Computed values

DFT-r2SCAN predicts that cubic perovskite cesium cadmium fluoride has a unit-cell volume of 89.70 Å³ and a number of atoms in the cell of 5. PET-OMat-S (machine-learned potential) gives GeMnMo (P-62m, No. 189) (remark: doubtful: it relaxed to a cell whose proportions differ from the given one's by over 8%) a unit-cell volume (Z = 3) of 127.1 Å³. rev-vdW-DF2 predicts that B<sub>7</sub>N<sub>8</sub>Sc (Amm2, No. 38) has a unit-cell volume of 307.0 Å³ and a number of formula units Z of 2. DFT (LDA) gives BrSe<sub>2</sub> (C2/m, No. 12) a unit-cell volume (Z = 4) of 312.4 Å³.